Simulation summary

r2SCAN+U run on Ba₄CaMo₃O₁₂ in Immm finished: mean atomic volume = 14.2 A^3/atom
r2SCAN run on half-Heusler LiMgBi in F-43m finished: mass density = 5.13 g/cm³, energy relative to competing phases = -80 meV per atom, E_coh per atom = 2.40 eV atom⁻¹
r2SCAN+rVV10 run on Ag₂AlSbTe₄ in I4̄ finished: energy separation between the two highest valence bands = 0.79 eV
r2SCAN+U run on Tl₂PuF₆ in Immm finished: magnetization M = 0.44 μB/atom
r2SCAN+SOC run on ScHf4Co5 in P4/mmm finished: orbital moment μL of Sc for spins parallel to the a axis = -0.006 μ_B
r2SCAN run on NiRh₃ in I4/mmm finished: ħω_p = 6.32 eV, vF,rms = 4.41 ×10⁵ m/s, ρ·λ = 5.97 ×10⁻¹⁶ Ω m², ωp,min = 5.55 eV, maximum plasma frequency = 6.68 eV, product of resistivity and electron mean free path along the most favourable axis = 5.60 ×10⁻¹⁶ Ω m²
r2SCAN+U shifted to the HSE06 gap run on HfGeVO₆ in P4₂nm finished: direct optical absorption onset E_onset at 1 μm⁻¹ = 3.30 eV, calculated absorption onset energy minus bandgap = 0.12 eV, direct optical absorption onset E_onset at 10 μm⁻¹ = 4.19 eV, direct-transition absorption coefficient α(589 nm) = 0.00 per μm, ideal solar cell efficiency η (thickness L = 0.5 μm, direct absorption) = 1.8 %
r2SCAN+U run on SrCo₂O₄ in P2₁/m finished: E_form = -1.78 eV atom⁻¹